Calculated properties

[r²SCAN+U+rVV10] Co(NO3)2·2H2O (space group P21/c): vibrational entropy (50 K) = 16 J/(mol K), vibrational entropy (100 K) = 64 J/(mol K), vibrational entropy (200 K) = 156 J/(mol K), vibrational entropy (298 K) = 230 J/(mol K), vibrational entropy (600 K) = 400 J/(mol K), vibrational entropy (1000 K) = 554 J/(mol K)
[DFT-r2SCAN] IrSi2Ti8 (space group C2/m): energy above hull = 102 meV/atom, cohesive energy = 5.41 eV/atom, states at Fermi level = 0.95 per eV per atom, unenhanced Sommerfeld coefficient = 24.8 mJ/(mol K²), density = 5.97 g/cm³, formation energy with spin-orbit coupling = -0.513 eV/atom
[DFT-r2SCAN] AlRh8 (space group I4/mmm): energy above hull = 72 meV/atom, cohesive energy = 5.42 eV/atom, states at Fermi level = 1.18 per eV per atom, unenhanced Sommerfeld coefficient = 25.02 mJ/(mol K²), density = 11.42 g/cm³
[PBEsol+DMFT] CoGeSi (space group F-43m): electronic heat capacity coefficient γ = 3.573 mJ/(mol K²)
[DFT-r2SCAN] CdPd3O4 (space group Pm-3n): energy above hull = 0.0 meV/atom, cohesive energy = 3.85 eV/atom, states at Fermi level = 0.14 per eV per atom, unenhanced Sommerfeld coefficient = 2.64 mJ/(mol K²), density = 8.62 g/cm³
[DFT-r2SCAN] strontium thioaluminate (SrAl2S4) (space group I422): entropy at 298.15 K = 189.35 J/(mol K)
[r²SCAN+rVV10] K2CrPu2Se6 (space group C2/m): energy above hull = 64 meV/atom, cohesive energy = 4.13 eV/atom, states at Fermi level = 0.60 per eV per atom, unenhanced Sommerfeld coefficient = 15.6 mJ/(mol K²), density = 5.60 g/cm³, formation energy with spin-orbit coupling = -1.478 eV/atom
[DFT-r2SCAN] Co2NiTa (space group P4/mmm): energy above hull = 20 meV/atom, cohesive energy = 5.69 eV/atom, states at Fermi level = 0.26 per eV per atom, unenhanced Sommerfeld coefficient = 2.44 mJ/(mol K²), density = 12.54 g/cm³, formation energy with spin-orbit coupling = -0.180 eV/atom
[DFT-r2SCAN] Ni3PtV (space group Cm): energy above hull = 51 meV/atom, cohesive energy = 5.12 eV/atom, states at Fermi level = 1.07 per eV per atom, unenhanced Sommerfeld coefficient = 12.60 mJ/(mol K²), density = 11.78 g/cm³, formation energy with spin-orbit coupling = -0.255 eV/atom
[DFT-r2SCAN] In2PPd8 (space group Immm): energy above hull = 68 meV/atom, cohesive energy = 4.22 eV/atom, states at Fermi level = 0.37 per eV per atom, unenhanced Sommerfeld coefficient = 9.7 mJ/(mol K²), density = 10.58 g/cm³
[r²SCAN+rVV10] BaGa2Te4 (space group P4/nbm): isochoric heat capacity (50 K) = 88.2 J/(mol K), isochoric heat capacity (100 K) = 137.2 J/(mol K), isochoric heat capacity (200 K) = 163.1 J/(mol K), isochoric heat capacity (298 K) = 169.4 J/(mol K), isochoric heat capacity (600 K) = 172.9 J/(mol K), isochoric heat capacity (1000 K) = 174.3 J/(mol K)
[r²SCAN+rVV10] TaTe4V (space group P2/m): energy above hull = 44 meV/atom, cohesive energy = 4.33 eV/atom, states at Fermi level = 0.11 per eV per atom, unenhanced Sommerfeld coefficient = 1.62 mJ/(mol K²), density = 7.43 g/cm³, formation energy with spin-orbit coupling = -0.442 eV/atom